CaAg2GeS4 in I222, +0.75% uniaxial strain along [100] / r2SCAN (remark: without LO-TO splitting) / maximum zone-center phonon frequency (no LO-TO splitting) 387 cm⁻¹
uranium oxide tribromide in P42/mnm / r2SCAN+rVV10 (remark: without LO-TO splitting) / maximum zone-center phonon frequency (no LO-TO splitting) 419 cm⁻¹
zirconium chloride in I-42m / rVV10 (remark: without LO-TO splitting) / maximum zone-center phonon frequency (no LO-TO splitting) 391 cm⁻¹
YHfP2 in R-3m / PBEsol (remark: without LO-TO splitting) / maximum zone-center phonon frequency (no LO-TO splitting) 352 cm⁻¹
C8H12 in C2/c / r2SCAN+D3(BJ) (remark: without LO-TO splitting) / maximum zone-center phonon frequency (no LO-TO splitting) 3211 cm⁻¹
cubic tetranickel nitride / SevenNet-l3i5 (machine-learned potential) (remark: without LO-TO splitting) / maximum zone-center phonon frequency (no LO-TO splitting) 512 cm⁻¹
LiNbIrIn in F-43m / PBEsol (remark: without LO-TO splitting) / maximum zone-center phonon frequency (no LO-TO splitting) 414 cm⁻¹
Ca3YTe4 in Cmmm / PBEsol (remark: without LO-TO splitting) / maximum zone-center phonon frequency (no LO-TO splitting) 206 cm⁻¹
MgMoRuIr in F-43m / LDA (remark: without LO-TO splitting) / maximum zone-center phonon frequency (no LO-TO splitting) 346 cm⁻¹
Al6Si5 in R-3c, (0001)-plane biaxial strain: -0.8% / PBEsol (remark: without LO-TO splitting) / maximum zone-center phonon frequency (no LO-TO splitting) 440 cm⁻¹
CuInCl4 in I-4 / PET-OMAD-S (machine-learned potential) (remark: without LO-TO splitting) / maximum zone-center phonon frequency (no LO-TO splitting) 310 cm⁻¹
Rh2CoBi in I4/mmm / SevenNet-l3i5 (machine-learned potential) (remark: without LO-TO splitting) / maximum zone-center phonon frequency (no LO-TO splitting) 164 cm⁻¹
ordered Hg0.75Zn0.25Se0.25Te0.75 in Cm / MACE-MPA-0 (machine-learned potential) (remark: without LO-TO splitting) / maximum zone-center phonon frequency (no LO-TO splitting) 164 cm⁻¹
TiSnPt3Se10 in P3m1, under an applied pressure of 1.5 GPa / r2SCAN+D3(BJ) (remark: without LO-TO splitting) / maximum zone-center phonon frequency (no LO-TO splitting) 287 cm⁻¹
CsK2CoO2 in I4/mmm / r2SCAN (remark: without LO-TO splitting) / maximum zone-center phonon frequency (no LO-TO splitting) 709 cm⁻¹
Al6MoWCo4 in I4/mmm / PBEsol (remark: without LO-TO splitting) / maximum zone-center phonon frequency (no LO-TO splitting) 405 cm⁻¹
Ag2ZrCl6 in R-3 / PET-MAD-S 1.6+D3(BJ) (machine-learned potential) (remark: without LO-TO splitting) / maximum zone-center phonon frequency (no LO-TO splitting) 320 cm⁻¹
Nb3SeS5 in R3 / r2SCAN+D3(BJ) (remark: without LO-TO splitting) / maximum zone-center phonon frequency (no LO-TO splitting) 393 cm⁻¹
MnPt2 in Immm / MACE-MPA-0 (machine-learned potential) (remark: not the ground state; without LO-TO splitting) / maximum zone-center phonon frequency (no LO-TO splitting) 193 cm⁻¹
ordered Ga0.8Al0.2P0.2As0.8 in R3m, (0001)-plane biaxial strain: -2.25% / PBEsol (remark: without LO-TO splitting) / maximum zone-center phonon frequency (no LO-TO splitting) 436 cm⁻¹
Rh2AuGe in P4/mmm / PBEsol (remark: without LO-TO splitting) / maximum zone-center phonon frequency (no LO-TO splitting) 242 cm⁻¹
CuSiSO2 in Pmc21, at 2 GPa / r2SCAN+D3(BJ) (remark: without LO-TO splitting) / maximum zone-center phonon frequency (no LO-TO splitting) 971 cm⁻¹
LaHfNbO6 in P-31c, +0.5% biaxial strain in the (0001) plane / r2SCAN+D3(BJ)-ATM (remark: without LO-TO splitting) / maximum zone-center phonon frequency (no LO-TO splitting) 719 cm⁻¹
Li2CdSnS4 in I-42m / PBEsol (remark: without LO-TO splitting) / maximum zone-center phonon frequency (no LO-TO splitting) 387 cm⁻¹
C5N4 in R3c / HSE06+D3 (remark: without LO-TO splitting) / maximum zone-center phonon frequency (no LO-TO splitting) 2447 cm⁻¹
PbSi5C6 in C222 / PET-OMAD-S (machine-learned potential) (remark: without LO-TO splitting) / maximum zone-center phonon frequency (no LO-TO splitting) 812 cm⁻¹
Sc4Co7Ge6 in Im-3m / r2SCAN (remark: without LO-TO splitting) / maximum zone-center phonon frequency (no LO-TO splitting) 307 cm⁻¹
Ni2CoGa in F-43m / r2SCAN (remark: without LO-TO splitting) / maximum zone-center phonon frequency (no LO-TO splitting) 267 cm⁻¹
Al4NPAs2 in P-42m / GFN1-xTB (tight binding) (remark: without LO-TO splitting) / maximum zone-center phonon frequency (no LO-TO splitting) 403 cm⁻¹
Cd4SnS3Se2 in Imm2, keeping the Pb4SnS3Se2 lattice / r2SCAN (remark: without LO-TO splitting) / maximum zone-center phonon frequency (no LO-TO splitting) 256 cm⁻¹
Ti2Ir3Ru3 in P-3m1 / MACE-MPA-0 (machine-learned potential) (remark: without LO-TO splitting) / maximum zone-center phonon frequency (no LO-TO splitting) 214 cm⁻¹
CuMgP2O7 in P-1 / r2SCAN (remark: without LO-TO splitting) / maximum zone-center phonon frequency (no LO-TO splitting) 1190 cm⁻¹